* Al₄Ge₉SiO₂₆ in P1, No. 1: r2SCAN+rVV10 volume of the conventional unit cell 356.4 Å³, number of formula units Z 1
* AgCu₅ in P4/mmm, No. 123: r2SCAN+SOC unit-cell volume (Z = 1) 74.73 Å³